First-principles data

Formula & Space group & Theory & Remark & Result & experimental value \\
\hline
FrCsBaSrF6 & F-43m & AM05 & - & direction-averaged optical dielectric constant 2.277; long-wavelength index of refraction (isotropic average) 1.509; birefringence (n_e − n_o) 0.000 & - \\
ZnY₂O₄ & Fd-3m & r2SCAN meta-GGA & - & direction-averaged optical dielectric constant 3.881; long-wavelength index of refraction (isotropic average) 1.970; birefringence (n_e − n_o) 0.000 & - \\
Zn₃Al₂Te₆ & R3 & r2SCAN+D4 & - & direction-averaged optical dielectric constant 7.285; long-wavelength index of refraction (isotropic average) 2.699; birefringence (n_e − n_o) 0.040 & - \\
KNaIn₂Br₄ & P2/m & DFT (PBEsol) & - & direction-averaged optical dielectric constant 4.045; long-wavelength index of refraction (isotropic average) 2.011 & - \\
Li₂LaYSe₄ & P2/m & r2SCAN+D3(BJ) & - & direction-averaged optical dielectric constant 5.991; long-wavelength index of refraction (isotropic average) 2.448 & - \\
InB₄PAs₄ & I-4 & DFT (PBEsol) & - & direction-averaged optical dielectric constant 12.35; long-wavelength index of refraction (isotropic average) 3.514 & - \\
KSrHgSb & F-43m & HLE16 & - & direction-averaged optical dielectric constant 11.31; long-wavelength index of refraction (isotropic average) 3.364; birefringence (n_e − n_o) 0.000 & - \\
BaSrPb₄Te₆ & C2/m & DFT (PBEsol) & doubtful & direction-averaged optical dielectric constant 15.74; long-wavelength index of refraction (isotropic average) 3.968 & - \\
AgAuZnCl₄ & I-4 & r2SCAN meta-GGA & - & direction-averaged optical dielectric constant 3.613; long-wavelength index of refraction (isotropic average) 1.901 & - \\
Cs₂ThCl₄Br₂ & C2/m & r2SCAN meta-GGA & - & direction-averaged optical dielectric constant 2.817; long-wavelength index of refraction (isotropic average) 1.678 & - \\
tetragonal perovskite KNbO₃ & - & DFT-LDA & - & direction-averaged optical dielectric constant 5.634; long-wavelength index of refraction (isotropic average) 2.374; birefringence (n_e − n_o) -0.266 & KNbO3 (Amm2): electronic permittivity 4.69, refractive index 2.33 (at 633 nm); KNbO3 (orthorhombic, Amm2): size of the birefringence 0.1789 (single crystal, at 532 nm) \\
Li₂CdSiS₃Te & Cm & DFT (PBEsol) & - & direction-averaged optical dielectric constant 5.681; long-wavelength index of refraction (isotropic average) 2.383 & - \\